Within r2SCAN+rVV10, Zr5RuSb2 (I4/mcm) is found to have a magnetic moment per atom of 0.00 μ_B/atom.
Within HSE, tellurium dioxide (TeO2) (P21/c) is found to have a calculated Eg of 3.72 eV. Experimentally, TeO2 (amorphous) has an optical gap of 3.79 eV (bulk glass).
Ra2MgMoO6 (P63mc) was studied in r2SCAN+rVV10, where its ρ_calc equals 7.75 g/cm^3, its E_hull (compound itself excluded from the hull) equals 28 meV/atom and its cohesion energy equals 5.67 eV/atom.
Li5SrIr2 (P4/mmm) was studied in r²SCAN, where its atomic volume equals 15.8 A^3/atom.
Mg4Cd2In2Te (I4/mmm) was studied in r2SCAN, for the best-conducting or the mean polarisation, where its lowest plasmon energy ħω_p (highest-conductivity or averaged polarization) equals 11.79 eV.
Within LDA, Hf4CN3 (Pm-3m) (remark: doubtful: it includes the strain energy of another functional's geometry) is found to have a ΔEf of -2.12 eV/atom.
Within HSE, BiClF2 (P-3m1) is found to have a calculated smallest valence-to-conduction band separation at the same k-point of 3.63 eV.
Within HSE, zinc telluride (ZnTe) (P6422) is found to have a calculated smallest valence-to-conduction band separation at the same k-point of 1.44 eV. Measurements on ZnTe (sphalerite, F-43m) find a band gap of 2.2 eV.
Within GGA-PBE, WMoB2 (Amm2) is found to have a calculated Eg of 0.00 eV.
Within r²SCAN, the (10-11) surface of ilmenite CdTiO3 (R-3) (8.7 Å film) (remark: doubtful: it includes the strain energy of another functional's geometry) is found to have a surface energy of 1.21 J/m^2.
Within GGA-PBEsol, MgHgS2 (P-4m2) (-1% (001) biaxial strain) is found to have an a-axis lattice constant of 4.072 Å, a lattice constant c of 5.742 Å, a ρ_calc of 5.041 g/cm^3, a mean NN distance of 2.467 Å, a shortest Hg–X distance (X in the first shell) of 2.541 Å and a d_max from Hg to its first coordination shell of 2.541 Å.
Li2TiSiO5 (Pmn21) was studied in r2SCAN, of the electrons alone, at long wavelengths, where its refractive index n equals 1.827 and its birefringence Δn equals 0.056.